Calculated properties

## NiCoSeS3 (P2_1, No. 4), double counting: fixed, bands: r2scan, kelvin: 600
r2SCAN+DMFT at 600 K with a fixed double counting, paramagnetic results
band gap of the paramagnetic state from DMFT: 0.0 eV
largest long-lived local moment of the paramagnet along a single axis from dynamical mean-field theory: 0.60 μB

## AcNiZn2 (Cmcm)
r2SCAN+DMFT at 600 K with a fixed double counting, paramagnetic results
band gap of the paramagnetic state from DMFT: 0.0 eV
DMFT mass enhancement 1/Z: 1.06
γ per formula unit (DMFT): 4.6 mJ/(mol K²)
max. local √⟨m_z²⟩ (DMFT): 0.88 μB
largest long-lived local moment of the paramagnet along a single axis from dynamical mean-field theory: 0.03 μB

## ScMnC2 (P6_3/mmc, No. 194), double counting: fixed, bands: pbesol, kelvin: 600
PBEsol+DMFT at 600 K with a fixed double counting, paramagnetic results
band gap of the paramagnetic state from DMFT: 0.0 eV
DMFT mass enhancement 1/Z: 4.13
γ per formula unit (DMFT): 39.5 mJ/(mol K²)
largest long-lived local moment of the paramagnet along a single axis from dynamical mean-field theory: 1.75 μB
max. local √⟨m_z²⟩ (DMFT): 2.53 μB

## La2FeNiSi2 (P-4m2, No. 115), double counting: fixed, kelvin: 600
PBEsol+DMFT at 600 K with a fixed double counting, paramagnetic results
band gap of the paramagnetic state from DMFT: 0.0 eV
DMFT mass enhancement 1/Z: 2.30
γ per formula unit (DMFT): 33.1 mJ/(mol K²)
largest long-lived local moment of the paramagnet along a single axis from dynamical mean-field theory: 1.10 μB
max. local √⟨m_z²⟩ (DMFT): 1.99 μB

## Co6RhPd (Fm-3m), double counting: fixed, bands: pbesol, kelvin: 600
PBEsol+DMFT at 600 K with a fixed double counting, paramagnetic results
band gap of the paramagnetic state from DMFT: 0.0 eV
DMFT mass enhancement 1/Z: 2.53
γ per formula unit (DMFT): 140.2 mJ/(mol K²)
largest long-lived local moment of the paramagnet along a single axis from dynamical mean-field theory: 1.01 μB
max. local √⟨m_z²⟩ (DMFT): 1.71 μB

## Fe3CoBe16Si4 (P-43m, No. 215), double counting: fixed, bands: pbesol, kelvin: 600
PBEsol+DMFT at 600 K with a fixed double counting, paramagnetic results
band gap of the paramagnetic state from DMFT: 0.0 eV
DMFT mass enhancement 1/Z: 1.23
γ per formula unit (DMFT): 35.6 mJ/(mol K²)
long-time μ_loc (DMFT): 0.18 μB
max. local √⟨m_z²⟩ (DMFT): 1.57 μB

## Nb4VN5 (P63/mmc), double counting: fixed, bands: pbesol, kelvin: 600
PBEsol+DMFT at 600 K with a fixed double counting, paramagnetic results
band gap of the paramagnetic state from DMFT: 0.0 eV
DMFT mass enhancement 1/Z: 2.46
γ per formula unit (DMFT): 34.4 mJ/(mol K²)
largest long-lived local moment of the paramagnet along a single axis from dynamical mean-field theory: 1.46 μB
max. local √⟨m_z²⟩ (DMFT): 2.14 μB

## Cu5FeRh6O13 (P-6m2, No. 187), double counting: following, kelvin: 600
r2SCAN+DMFT at 600 K, paramagnetic results
band gap of the paramagnetic state from DMFT: 1.6 eV
largest long-lived local moment of the paramagnet along a single axis from dynamical mean-field theory: 4.58 μB
max. local √⟨m_z²⟩ (DMFT): 4.62 μB

## Cr2Mn4GeSiC2 (I-42m, No. 121)
r2SCAN+DMFT at 600 K with a fixed double counting, paramagnetic results
band gap of the paramagnetic state from DMFT: 0.0 eV
DMFT instantaneous local magnetic moment: 2.25 μB
long-time μ_loc (DMFT): 1.17 μB

## GdCoGa2 (Cmmm, No. 65)
PBEsol+DMFT at 600 K with a fixed double counting, paramagnetic results
band gap of the paramagnetic state from DMFT: 0.0 eV
DMFT mass enhancement 1/Z: 1.27
γ per formula unit (DMFT): 10.4 mJ/(mol K²)
max. local √⟨m_z²⟩ (DMFT): 1.44 μB
largest long-lived local moment of the paramagnet along a single axis from dynamical mean-field theory: 0.24 μB

## Co6Pd3C (Fmmm, No. 69), u: 6.4, double counting: fixed, bands: r2scan, kelvin: 600
r2SCAN+DMFT at 600 K with U = 6.4 eV and a fixed double counting, paramagnetic results
band gap of the paramagnetic state from DMFT: 0.0 eV
largest long-lived local moment of the paramagnet along a single axis from dynamical mean-field theory: 1.29 μB
max. local √⟨m_z²⟩ (DMFT): 1.76 μB

## Cr2N (P-31m, No. 162), double counting: fixed, bands: r2scan, kelvin: 600
r2SCAN+DMFT at 600 K with a fixed double counting, paramagnetic results
band gap of the paramagnetic state from DMFT: 0.0 eV
largest long-lived local moment of the paramagnet along a single axis from dynamical mean-field theory: 0.68 μB
max. local √⟨m_z²⟩ (DMFT): 2.14 μB
experiment: Cr2N (P-31m): band gap 0 eV (metallic, no gap)

## RaPd2P4 (I4/mmm, No. 139)
PBEsol+DMFT at 600 K with a fixed double counting, paramagnetic results
band gap of the paramagnetic state from DMFT: 0.0 eV
DMFT mass enhancement 1/Z: 1.02
γ per formula unit (DMFT): 4.6 mJ/(mol K²)
DMFT instantaneous local magnetic moment: 0.748 μB
long-time μ_loc (DMFT): 0.00 μB

## Y4Fe6NiSi9 (C2, No. 5), double counting: fixed, bands: pbesol, kelvin: 600
PBEsol+DMFT at 600 K with a fixed double counting, paramagnetic results
band gap of the paramagnetic state from DMFT: 0.0 eV
DMFT mass enhancement 1/Z: 1.63
γ per formula unit (DMFT): 80.9 mJ/(mol K²)
largest long-lived local moment of the paramagnet along a single axis from dynamical mean-field theory: 0.88 μB
max. local √⟨m_z²⟩ (DMFT): 1.90 μB

## ScTi2N2 (C2/m), double counting: following, bands: r2scan, kelvin: 600
r2SCAN+DMFT at 600 K, paramagnetic results
band gap of the paramagnetic state from DMFT: 0.0 eV
DMFT mass enhancement 1/Z: 1.13
γ per formula unit (DMFT): 4.7 mJ/(mol K²)
long-time μ_loc (DMFT): 0.08 μB
DMFT instantaneous local magnetic moment: 1.521 μB

## CoGa2Al6 (P-62m, No. 189)
PBEsol+DMFT at 600 K with a fixed double counting, paramagnetic results
band gap of the paramagnetic state from DMFT: 0.0 eV
DMFT mass enhancement 1/Z: 1.05
γ per formula unit (DMFT): 6.1 mJ/(mol K²)
max. local √⟨m_z²⟩ (DMFT): 1.29 μB
largest long-lived local moment of the paramagnet along a single axis from dynamical mean-field theory: 0.03 μB